RbSnI2Br in P21/m, #11
functional: r2SCAN+rVV10
mh* along b: 0.97 m0
hole band mass in a direction inclined at 2° to [100]: 1.1 m0
hole eff. mass (2° from ab-plane normal): 4.5 m0